Simulation summary

Sr4Bi2O (space group P21/m), S_O, 1 of 4 replaced
functional: rVV10
calculated gap between filled and empty levels: 0.095 eV

PdGeS (space group Pca21), Tl_Ge, 1 of 8 replaced
functional: optB86b-vdW
calculated gap between filled and empty levels: 0.000 eV

Ba3Zn2P4 (space group C2/m), Ag_Zn, 1 of 8 replaced
functional: vdW-DF2
calculated gap between filled and empty levels: 0.000 eV

cubic BZO, Si_O, 8.33% Si doping
functional: DD-PBE0
calculated gap between filled and empty levels: 1.844 eV
net spin moment of the cell: 2 μB
largest spin moment on one atom: 0.483 μB